F-43m BAs(110) on F-43m AlAs(110)
functional: r2SCAN+rVV10 with HSE06 band edges
VBO (BAs relative to AlAs): 0.43 eV
CBO (BAs relative to AlAs): 0.21 eV

AgAl16Ti7O40 (space group Fmm2)
functional: DFT-r2SCAN
largest atomic magnetic moment: 0.28 μ_B
volume magnetization μ_0M: 0.00 T
energy of the lowest non-ferromagnetic order relative to the ferromagnetic state: -2 meV per magnetic atom

Ag2SnTe2 (space group C2/c)
functional: r2SCAN+rVV10
average net Bader charge per Ag atom: 0.09 e
average net Bader charge per Sn atom: 0.68 e
average net Bader charge per Te atom: -0.43 e

antiperovskite Mg3NAs
functional: DFT-HSE06
theoretical E_g^dir: 2.316 eV

Li3Sb(100)/ZnSb2O6(100) junction
functional: r2SCAN+rVV10
work of separation: 1.94 J/m²
minimum atom–atom distance between film and substrate: 1.81 Å

AuSn3Sb (space group P1), neutral O interstitial, 30-atom cell, from the pure elements
functional: DFT-PBEsol
defect formation energy: -1.7 eV

cubic InP (space group F-43m), P-site vacancy complexed with a substitutional Se impurity at the P site (VP–SeP)
functional: DFT-r2SCAN
association energy for (Se_P–V_P)⁺² from Se_P⁺¹ + V_P⁺¹ (positive means attraction): -0.07 eV

InAlSb2 (space group R3m), interstitial Al, in the growth that favours it most
functional: r2SCAN+rVV10 with HSE06 band edges
remark: further charges may be stable
ΔE_f(q = +3) with the Fermi energy at the VBM: 1.95 eV
ΔE_f(q = +2) with the Fermi energy at the VBM: 1.69 eV
ΔE_f(q = 0) with the Fermi energy at the VBM: 3.21 eV

NiPt2Ag (space group R3m)
functional: DFT-r2SCAN
real permittivity ε′ at 633 nm: -10
dielectric loss factor ε″ at 633 nm wavelength: 16

PtSiSb (space group Pbca), at 300 K
functional: DFT-r2SCAN
frequency at 50% cumulative lattice thermal conductivity for 100 nm grains: 73 cm^-1
frequency at 90% cumulative lattice thermal conductivity for 100 nm grains: 122 cm^-1

2H-NbSe2 (space group P63/mmc)
functional: r2SCAN+rVV10
Nb-projected ⟨ω_ph⟩: 195 cm^-1
Se-projected ⟨ω_ph⟩: 167 cm^-1

BiSn4PTe4 (space group I4/m)
functional: DFT-HSE06
theoretical band gap: 0.0 eV

BiNbO4 (space group I41/a)
functional: DFT-PBEsol
CBM effective mass: 0.97 m_e

Ag2MnSnSe4 (space group Pmn21), 300 K
functional: r2SCAN+rVV10
lattice thermal conductivity κ_L: 0.50 W/m·K
k_L (no isotope scattering): 0.50 W/m·K
lattice thermal conductivity at a grain size of 100 nm: 0.44 W/m·K
thermal diffusivity α (lattice only): 0.34 mm²/s
C_V per unit volume: 1.50 MJ/(m³ K)
anharmonic linewidth/frequency (heat-capacity-weighted, %): 7.2

griceite (LiF)
functional: DFT-r2SCAN
c_v at 298 K: 1.54 kJ/(kg K)

C9H5AsS2 (space group P21/c)
functional: r2SCAN+rVV10
effective mass of holes in the b direction: 2.3 m_e
m_h* (∥ a): 3.3 m_e
effective mass of holes along c*: 7.5 m_e